NaLiYScSeS3 (R3m, No. 160)
functional: r2SCAN meta-GGA
cell volume (hexagonal axes): 526.1 Å³
number of formula units Z: 3

zinc-blende scandium mononitride (F-43m, No. 216)
functional: BLYP
cell volume: 120.4 Å³
number of formula units Z: 4
volume per atom: 15.05 Å³

CSi7 (I-42m)
functional: CHGNet 0.3.0 (machine-learned potential)
cell volume (16 atoms): 276.0 Å³
volume per atom: 17.25 Å³

ordered Si0.75Ge0.25 (P-4m2, No. 115)
functional: r2SCAN meta-GGA
cell volume (4 atoms): 82.98 Å³

PbNiO3 (R3c)
functional: r²SCAN+U
cell volume (hexagonal axes, 30 atoms): 355.2 Å³

SiRu (R-3m, No. 166)
functional: PW91
cell volume (hexagonal axes, Z = 3): 80.93 Å³

K2RhGaH6 (Fm-3m, No. 225)
functional: r2SCAN meta-GGA
cell volume (Z = 4): 490.8 Å³

Ba3LaTa3O12 (R3m, No. 160)
functional: AM05
cell volume (hexagonal axes): 782.7 Å³
number of atoms in the cell: 57